1. LiIrSn4 (I4/mcm), electrons: HSE06+SOC thermoelectric power at 600 K and a carrier density of 1e+18 cm⁻³ -20 uV/K, thermoelectric power at 600 K and a carrier density of 1e+19 cm⁻³ -20 uV/K, thermoelectric power at 600 K and a carrier density of 1e+20 cm⁻³ -24 uV/K, thermoelectric power at 600 K and a carrier density of 1e+21 cm⁻³ -34 uV/K
2. Hg2Ge2AsP3 (C2, #5), p-type conduction: HSE06+SOC thermoelectric power at 600 K and a carrier density of 1e+18 cm⁻³ 493 uV/K, thermoelectric power at 600 K and a carrier density of 1e+19 cm⁻³ 314 uV/K, thermoelectric power at 600 K and a carrier density of 1e+20 cm⁻³ 169 uV/K, thermoelectric power at 600 K and a carrier density of 1e+21 cm⁻³ 75 uV/K
3. Bi3SbSe6 (P21/m, #11), p-type conduction: HSE06+SOC thermoelectric power at 600 K and a carrier density of 1e+18 cm⁻³ 658 uV/K, thermoelectric power at 600 K and a carrier density of 1e+19 cm⁻³ 466 uV/K, thermoelectric power at 600 K and a carrier density of 1e+20 cm⁻³ 270 uV/K, thermoelectric power at 600 K and a carrier density of 1e+21 cm⁻³ 97 uV/K
4. Cs7Au5O2 (Immm), electrons: r²SCAN+SOC (remark: The undoped crystal's own electrons and holes change the coefficient by 10 μV/K or more up to 10¹⁸ per cm³ at 900 K, and the second set's often at heavier doping and lower temperature too. Those values hang on the gap, and on giving electrons and holes the same relaxation time. r2SCAN usually makes a gap too narrow. HSE06 gives these bands a gap of 1.71 eV) thermoelectric power at 600 K and a carrier density of 1e+18 cm⁻³ -564 uV/K, thermoelectric power at 600 K and a carrier density of 1e+19 cm⁻³ -368 uV/K, thermoelectric power at 600 K and a carrier density of 1e+20 cm⁻³ -187 uV/K, thermoelectric power at 600 K and a carrier density of 1e+21 cm⁻³ -53 uV/K